DFT results

When intermetallic Ba₅Rh₂Au₂ (space group Cmce) is calculated with r2SCAN meta-GGA, the unit cell volume (36 atoms) is 1182 Å³.
When hafnium palladium germanide (HfPdGe) (space group Pnma) is calculated with r2SCAN+rVV10, the unit cell volume is 199.1 Å³ and the number of atoms in the cell is 12.
We ran SevenNet-0 (machine-learned potential) on In2GaSb3 (space group Cc) and found that its unit cell volume (Z = 4) is 824.0 Å³.
When HfTa3Nb2Ru6 (space group P4mm) is calculated with optB88-vdW, the unit cell volume (12 atoms) is 195.1 Å³.
We ran DFT (PBEsol) on Mg5ZnO6 (space group P-6m2) and found that its unit cell volume is 133.2 Å³ and its number of formula units Z is 1.
When intermetallic LiRh₃ (space group Imm2) is calculated with DFT (PBE), the unit cell volume is 108.4 Å³ and the number of formula units Z is 2.
When Cd₃Hg₃S₂Se₄ (space group P1) is calculated with HSE06 hybrid DFT, the unit cell volume is 336.1 Å³ and the number of atoms in the cell is 12.
We ran r2SCAN meta-GGA on sodium mercury gallium sulfide (NaHg₂GaS₄) (space group I4̄2m) and found that its unit cell volume is 391.7 Å³ and its number of atoms in the cell is 16.
We ran DFT (PBE) on CoFe (space group C2/m) and found that its unit cell volume is 182.2 Å³, its number of atoms in the cell is 16 and its volume per atom is 11.39 Å³.
When yttrium vanadium nitride (YVN₂) (space group P6₃/mmc) is calculated with AM05, the unit cell volume is 86.51 Å³ and the number of formula units Z is 2.
When scandium tungsten nitride (ScWN₃) (space group Pmc2₁) is calculated with PET-MAD-S 1.6 (machine-learned potential), the unit cell volume (Z = 2) is 118.3 Å³.
We ran r2SCAN meta-GGA on ε-VO(PO4) (space group Cc) and found that its unit cell volume is 327.3 Å³ and its number of formula units Z is 4.